CaLaBe$_{4}$C$_{4}$ (P4/mmm, No. 123); r2SCAN; cell volume V (Z = 1): 102.6 Å³
Sr$_{2}$ZnHg$_{3}$Al$_{4}$ (Amm2, No. 38); r2SCAN; cell volume: 453.4 Å³; number of formula units Z: 2